[r²SCAN] tetragonal V5W4Al (space group P4/mmm): N(E_F) including spin-orbit coupling = 0.63 per eV per atom, cohesive energy with SOC = 5.82 eV/atom
[r²SCAN] orthorhombic Ta5W (space group Cmmm): N(E_F) including spin-orbit coupling = 1.10 per eV per atom, cohesive energy with SOC = 7.56 eV/atom
[r²SCAN] tetragonal AcPtAl4Si2 (space group P4/mmm): N(E_F) including spin-orbit coupling = 0.26 per eV per atom
[r²SCAN] TaCu5 (space group P4/mmm): N(E_F) including spin-orbit coupling = 0.51 per eV per atom, cohesive energy with SOC = 4.43 eV/atom
[r²SCAN] tetragonal LaPdPtIn2 (space group P4/nmm): N(E_F) including spin-orbit coupling = 0.63 per eV per atom
[r2SCAN+rVV10] monoclinic Ba6Pd2TlBr3 (space group C2/m): N(E_F) including spin-orbit coupling = 0.52 per eV per atom
[r²SCAN] Ba2Sr2Pt (space group P4/mmm): N(E_F) including spin-orbit coupling = 0.74 per eV per atom
[r²SCAN] Na2SrSn4 (space group C2/c): N(E_F) including spin-orbit coupling = 0.08 per eV per atom
[r²SCAN] cubic NaBa2OsO6 (space group Fm-3m): N(E_F) including spin-orbit coupling = 0.35 per eV per atom
[r2SCAN+rVV10] bcc antimony: N(E_F) including spin-orbit coupling = 0.59 per eV per atom
[r2SCAN+rVV10] tetragonal Au2InGeTe4 (space group I-4): N(E_F) including spin-orbit coupling = 0.46 per eV per atom
[r2SCAN+rVV10] tetragonal Sr8Sb5S (space group I-4): N(E_F) including spin-orbit coupling = 0.43 per eV per atom
[r²SCAN] tetragonal TaNi9Ga2 (space group P4/mmm): N(E_F) including spin-orbit coupling = 0.49 per eV per atom
[r2SCAN+rVV10] orthorhombic TaRuS4 (space group Amm2): N(E_F) including spin-orbit coupling = 0.31 per eV per atom, cohesive energy with SOC = 5.31 eV/atom
[r2SCAN+rVV10] Ba3NiAu (space group C2/m): N(E_F) including spin-orbit coupling = 0.79 per eV per atom
[r2SCAN+rVV10] rhombohedral InHfSe2 (space group R3m): N(E_F) including spin-orbit coupling = 0.44 per eV per atom
[r2SCAN+rVV10] hexagonal Sr2Au2SbP (space group P-6m2): N(E_F) including spin-orbit coupling = 0.06 per eV per atom
[r2SCAN+rVV10] hexagonal TaWSe4 (space group P-6m2): N(E_F) including spin-orbit coupling = 0.30 per eV per atom
[r2SCAN+rVV10] Ba5In2Bi5 (space group C2/m): N(E_F) including spin-orbit coupling = 0.39 per eV per atom
[r²SCAN] MgRh2Sb (space group I4/mmm): N(E_F) including spin-orbit coupling = 0.34 per eV per atom
[r²SCAN] LaAu2Zn4 (space group Cmmm): N(E_F) including spin-orbit coupling = 0.40 per eV per atom
[r²SCAN] RhInSn (space group F-43m): N(E_F) including spin-orbit coupling = 0.48 per eV per atom
[r²SCAN] rhombohedral Sc4NiPt2Ag (space group R-3m): N(E_F) including spin-orbit coupling = 0.62 per eV per atom
[r²SCAN] triclinic Eu3UO7 (space group P-1): N(E_F) including spin-orbit coupling = 0.97 per eV per atom